YScAuIn (F-43m, No. 216) by r²SCAN → absorption cross section per unit volume of a small sphere in water from 400 to 700 nm 16 μm²/μm³, absorption cross section per unit volume of a small sphere in water from 700 to 1350 nm 8.3 μm²/μm³
PdPtAl4 (P4/mmm, No. 123) by r²SCAN → shear modulus (VRH average) 36.54 GPa, modulus of elasticity (Hill average) 100.4 GPa, highest Γ-point phonon frequency of the simulation cell 322.2 cm⁻¹, ΔE_mix vs. Fm-3m PdAl2 and Fm-3m PtAl2 2.020 meV/atom, ν_VRH 0.373, polycrystalline longitudinal sound velocity 5.226 km/s
BaRhPdIn2 (P4/nmm, No. 129) by r²SCAN → imaginary part of the interband dielectric function at 3 eV 7.2, imaginary part of the interband dielectric function at 5 eV 3.8
K4BaU3O12 (Im-3m, No. 229), holes by r²SCAN+SOC → thermopower S with 1e+18 carriers/cm³ at 600 K 671 uV/K, thermopower S with 1e+19 carriers/cm³ at 600 K 473 uV/K, thermopower S with 1e+20 carriers/cm³ at 600 K 278 uV/K, thermopower S with 1e+21 carriers/cm³ at 600 K 105 uV/K
Y2ScZr3N6 (C2/m) by r²SCAN → C44 166 GPa, C55 165 GPa, C66 159 GPa, C15 -14.2 GPa, C25 12.7 GPa, C35 0.7 GPa
KPt5Ge2 (Immm, No. 71) by r²SCAN → calculated electronic band gap 0.00 eV
Ag3TiS4 (I-42m) by r²SCAN → average interband ε₂ between 800 and 2500 nm 6.1
Ca2In5Ga (I4/mmm, No. 139), Sn(In) (next to 4 Ca, 2 Ga and 6 In), 1-in-20 replacement by GGA-PBEsol → density of electronic states g(E) within roughly 0.4 eV on either side of the Fermi level 0.482 states/eV per atom
SrHoIO6 (P-31c, No. 163) by r²SCAN (remark: 4f levels left out) → calculated electronic band gap 3.35 eV
NaLi2TlBr6 (R3, No. 146) by r²SCAN+rVV10 → E(VB) − E(VB−1) 0.00 eV
Ba2V3F10 (C2/m) by r²SCAN+U → E_hull 0.0 meV/atom, crystal density 4.83 g/cm^3
CuPt-ordered InGaP2 (R3m), Mg on Ga's site by r²SCAN with HSE06 band edges → (0/-1) charge transition level above the VBM 0.04 eV, (0/-1) charge transition level below the CBM 1.45 eV